compound & space group & functional & total magnetic moment [μB/formula unit] \\
\hline
MoO7Y2 & No. 18 & r²SCAN+rVV10 & 0.00 \\
BaBe4O5 & No. 5 & r2SCAN & 0.00 \\